According to r2SCAN with HSE06 band edges, a V_{Fe} center in FePS (P2₁/c, #14) (remark: further charges may be stable) has a trap level E_t − E_v (2+/3+) of 0.38 eV, a trap depth E_c − E_t (2+/3+) of 0.82 eV, a trap level E_t − E_v (+/2+) of 0.63 eV, a trap depth E_c − E_t (+/2+) of 0.57 eV, a trap level E_t − E_v (0/+) of 0.97 eV and a donor ionization energy (0/+) of 0.23 eV.
According to HSE06 hybrid DFT, an Oᵢ center in Mg₂ZnO₃ (P3̄m1, #164) has a trap level E_t − E_v (0/+) of 0.30 eV, a donor ionization energy (0/+) of 4.67 eV, a trap level E_t − E_v (2−/0) of 4.06 eV and a trap depth E_c − E_t (2−/0) of 0.90 eV.
According to HSE06 hybrid DFT, the Li_{Ga}-F_{O} complex in β-Ga₂O₃ (C2/m, #12) has a trap level E_t − E_v (+/2+) of 0.29 eV, a trap depth E_c − E_t (+/2+) of 3.89 eV, a trap level E_t − E_v (0/+) of 1.05 eV, a donor ionization energy (0/+) of 3.13 eV, an acceptor ionization energy (−/0) of 1.34 eV and a trap depth E_c − E_t (−/0) of 2.84 eV.
According to DD-RSH-CAM, F on Te's site in Be2TeSe (I-42d) (remark: further charges may be stable) has a trap level E_t − E_v (−/+) of 2.44 eV and a trap depth E_c − E_t (−/+) of 0.83 eV.
At the HSE06 hybrid DFT level, As on Te's site in Te (R-3) shows an acceptor ionization energy (−/0) of 0.00 eV and a trap depth E_c − E_t (−/0) of 0.89 eV.
At the DD-RSH-CAM level, a V_{Ag} center in K₅AgO₂S (P4/mmm, #123) shows a trap level E_t − E_v (+/2+) of 0.78 eV, a trap depth E_c − E_t (+/2+) of 3.91 eV, a trap level E_t − E_v (0/+) of 2.48 eV, a donor ionization energy (0/+) of 2.21 eV, an acceptor ionization energy (−/0) of 3.32 eV and a trap depth E_c − E_t (−/0) of 1.38 eV.
At the HSE06 hybrid DFT level, a Ba_{Rb} center in RbAg₃S₂ (C2/m, #12) shows a trap level E_t − E_v (0/+) of 1.12 eV and a donor ionization energy (0/+) of 0.02 eV.
According to HSE06 hybrid DFT, a N_{O} center in PrInO₃ (Pnma, #62) (8d: 0.2, 0.56, 0.69) (remark: 4f levels left out) has a trap level E_t − E_v (2+/3+) of 0.95 eV, a trap depth E_c − E_t (2+/3+) of 3.26 eV, a trap level E_t − E_v (+/2+) of 1.33 eV, a trap depth E_c − E_t (+/2+) of 2.88 eV, a trap level E_t − E_v (0/+) of 1.50 eV and a donor ionization energy (0/+) of 2.71 eV.
At the r2SCAN with HSE06 band edges level, Cl on O's site in La6WO12 (R-3) (site 18f at 0.04 0.86 0.89) shows a trap level E_t − E_v (0/+) of 3.67 eV and a donor ionization energy (0/+) of 0.90 eV.
At the r2SCAN with HSE06 band edges level, a Mg_{In} center in chalcopyrite In₀.₅Ga₀.₅P shows an acceptor ionization energy (−/0) of 0.04 eV and a trap depth E_c − E_t (−/0) of 1.93 eV.
According to HSE06 hybrid DFT, a P_{Si} center in Ba₂SiSe₄ (P2₁/m, #11) has a trap level E_t − E_v (−/+) of 1.86 eV and a trap depth E_c − E_t (−/+) of 1.39 eV.
According to DD-RSH-CAM, a Hᵢ center in TiSiO₄ (F4̄3m, #216) has a trap level E_t − E_v (0/+) of 5.19 eV, a donor ionization energy (0/+) of 4.29 eV, an acceptor ionization energy (−/0) of 8.19 eV and a trap depth E_c − E_t (−/0) of 1.29 eV.
According to r2SCAN with HSE06 band edges, a Ni_{Y} center in YOF (Pnma, #62) has a trap level E_t − E_v (0/+) of 0.68 eV, a donor ionization energy (0/+) of 5.97 eV, an acceptor ionization energy (−/0) of 2.50 eV, a trap depth E_c − E_t (−/0) of 4.16 eV, a trap level E_t − E_v (2−/−) of 4.47 eV and a trap depth E_c − E_t (2−/−) of 2.18 eV.
At the r2SCAN meta-GGA level, the Zr_{Si}-S_{O} complex in quartz (SiO₂) (P3₂21, #154) (remark: S_O–Zr_Si(+3) may not be converged; the host may rearrange around S_O–Zr_Si(+2)) shows a trap level E_t − E_v (2+/3+) of -0.28 eV.
According to HSE06 hybrid DFT, a Hᵢ center in alpha-PbO2-type GeO₂ has a trap level E_t − E_v (0/+) of 3.96 eV and a donor ionization energy (0/+) of 0.02 eV.
At the r2SCAN with HSE06 band edges level, a Cl_{O} center in V₂O₃(SeO₄)₂ (C2/c, #15) (8f (0.15, 0.12, 0.91)) shows a trap level E_t − E_v (0/+) of 2.48 eV, a donor ionization energy (0/+) of 1.25 eV, an acceptor ionization energy (−/0) of 3.05 eV and a trap depth E_c − E_t (−/0) of 0.69 eV.
According to HSE06 hybrid DFT, an Oᵢ center in glassy O-Sc (40 at.% Sc, balance O) (site-averaged) (remark: this method failed its lab check; a learned potential made the glass) has a trap level E_t − E_v (0/+) of 0.89 eV, a donor ionization energy (0/+) of 4.60 eV, an acceptor ionization energy (−/0) of 2.37 eV, a trap depth E_c − E_t (−/0) of 3.11 eV, a trap level E_t − E_v (2−/−) of 1.42 eV and a trap depth E_c − E_t (2−/−) of 4.06 eV.
According to PBE0, the Fᵢ-Ga_{In} complex in cubic In₂O₃ (remark: Ga_In–F_i can rearrange into a lower defect) has an acceptor ionization energy (−/0) of 1.58 eV.
According to HSE06 hybrid DFT, a Hᵢ center in Sc₆WO₁₂ (R3̄, #148) has a trap level E_t − E_v (0/+) of 3.81 eV, a donor ionization energy (0/+) of 0.85 eV, an acceptor ionization energy (−/0) of 3.88 eV and a trap depth E_c − E_t (−/0) of 0.78 eV.
At the HSE06 hybrid DFT level, Se on Cl's site in Cd2AsCl2 (P21/c) (site 4e at 0.42 0.2 0.92) shows an acceptor ionization energy (−/0) of 0.03 eV and a trap depth E_c − E_t (−/0) of 1.88 eV.
According to HSE06 hybrid DFT, a Cᵢ center in glassy O-Zn-Sn (20 at.% Zn and 20 at.% Sn, balance O) (site-averaged) (remark: this method failed its lab check; a learned potential made the glass; only 2 of 6 sites gave a value) has a trap level E_t − E_v (+/2+) of 2.69 eV, a trap depth E_c − E_t (+/2+) of -0.11 eV, a trap level E_t − E_v (0/+) of 2.32 eV and a donor ionization energy (0/+) of 0.26 eV.
At the HSE06 hybrid DFT level, a V_{Ge} center in diopside-type CaMgGe₂O₆ (remark: further charges may be stable) shows a trap level E_t − E_v (+/2+) of 0.68 eV, a trap depth E_c − E_t (+/2+) of 4.49 eV, a trap level E_t − E_v (0/+) of 1.38 eV, a donor ionization energy (0/+) of 3.79 eV, an acceptor ionization energy (−/0) of 2.53 eV and a trap depth E_c − E_t (−/0) of 2.64 eV.
At the r2SCAN with HSE06 band edges level, a Se_{B} center in Cu₂B₂SeS₃ (C2, #5) shows a trap level E_t − E_v (3−/2−) of 2.33 eV and a trap depth E_c − E_t (3−/2−) of 0.24 eV.
According to r2SCAN with HSE06 band edges, a V_{Na} center in Na₂Ge₃P₃ (C2/m, #12) (lattice site 4i, frac. coords [0.17, 0, 0.36]) (remark: further charges may be stable) has an acceptor ionization energy (−/0) of 0.25 eV and a trap depth E_c − E_t (−/0) of 1.48 eV.